## 2H-CuGaO2 in P63/mmc, at 600 K
r2SCAN results
size of cubic forces relative to harmonic forces in per cent for classical thermal motion: 24
percent 4-phonon contribution to τ⁻¹ of heat-carrying phonons: 16
coherences' conductivity κ_C as a percentage of total lattice thermal conductivity: 2

## La2MnS6Ti in P21/c, monoclinic
r2SCAN results
compression modulus: 78 GPa